Compound, Space group, Method, Result
MgCd3, I4/mmm, SG4, unit cell volume (8 atoms) 165.9 Å³
CuZnAlP2, #47, PBE+D3(BJ), unit cell volume (5 atoms) 87.04 Å³
InGeS, R-3m, r2SCAN+rVV10, unit cell volume (hexagonal axes) 455.1 Å³; number of formula units Z 6; volume per atom 25.28 Å³
BaPbTi2O6, Amm2, r2SCAN, unit cell volume (20 atoms) 255.4 Å³; volume per atom 12.77 Å³
In3AlSbAs3, #8, PET-OMat-S (machine-learned potential), unit cell volume (16 atoms) 473.0 Å³
HfPtRhIn, #216, PBEsol, unit cell volume 271.8 Å³; number of atoms in the cell 16; volume per atom 16.99 Å³
ordered GaSb0.2As0.8, #82, PBEsol, unit cell volume 474.7 Å³; number of atoms in the cell 20
Mg5Au, #123, r2SCAN, unit cell volume (6 atoms) 125.7 Å³; volume per atom 20.95 Å³
r-BS, R-3m, r2SCAN+rVV10, unit cell volume (hexagonal axes) 164.0 Å³; number of atoms in the cell 12; volume per atom 13.67 Å³
Li2MgPuS4, P2/m, r2SCAN, unit cell volume (8 atoms) 153.6 Å³
ordered Sc0.75Al0.25N, #38, optPBE-vdW, unit cell volume 225.8 Å³; number of atoms in the cell 16
Zr3As, #223, r2SCAN+SOC, unit cell volume (8 atoms) 162.3 Å³
TaVC, #156, PET-OMat-S (machine-learned potential), unit cell volume (3 atoms) 37.40 Å³; volume per atom 12.47 Å³
MgGaAsO, #29, PBEsol, unit cell volume 268.4 Å³; number of formula units Z 4
Ru4CuNi, #156, r2SCAN+rVV10, unit cell volume 76.60 Å³; number of formula units Z 1; volume per atom 12.77 Å³
TiZr2N3, #164, PBEsol, unit cell volume 65.83 Å³; number of atoms in the cell 6; volume per atom 10.97 Å³
La2PSe, #15, r2SCAN, unit cell volume (32 atoms) 901.5 Å³
Be8Cd8Ge16AsP31, #1, r2SCANh, unit cell volume (64 atoms) 1270 Å³
Ce4PuN5, #139, r2SCAN, unit cell volume 321.6 Å³; number of atoms in the cell 20
RbKCu2F8, I-4, r2SCAN, unit cell volume 356.4 Å³; number of formula units Z 2; volume per atom 14.85 Å³
ScNi4Au, #216, PET-MAD-S 1.6 (machine-learned potential), unit cell volume 308.2 Å³; number of formula units Z 4
magnesium dimolybdate, #5, r2SCAN, unit cell volume 305.2 Å³; number of formula units Z 2
Mn2FeGe3, Cmmm, PBEsol, unit cell volume 171.4 Å³; number of formula units Z 2
ordered HgS0.5Se0.5, #115, MACE-MPA-0 (machine-learned potential), unit cell volume (4 atoms) 116.3 Å³
BaScTe3, #12, PET-OMAD-S+D3(BJ) (machine-learned potential), unit cell volume 668.7 Å³; number of atoms in the cell 20; volume per atom 33.43 Å³
BaZrN2, #129, MS-B86bl, unit cell volume (Z = 2) 147.4 Å³; volume per atom 18.43 Å³
BeGeN2, #33, r2SCAN, unit cell volume 147.0 Å³; number of formula units Z 4
Rb2AgInCl6 double perovskite, #225, PET-OMat-S+D3(BJ) (machine-learned potential), unit cell volume (Z = 4) 1125 Å³
strontium hydride fluoride, #216, PET-OMAD-S+D3(BJ) (machine-learned potential), unit cell volume (Z = 4) 186.4 Å³
Lu2Fe2O3Se2, #139, PBEsol, unit cell volume 262.7 Å³; number of atoms in the cell 18; volume per atom 14.60 Å³
MgCd3Zn2O6, #8, PBEsol, unit cell volume 275.6 Å³; number of atoms in the cell 24
La2MoN3, #71, r2SCAN, unit cell volume 190.2 Å³; number of formula units Z 2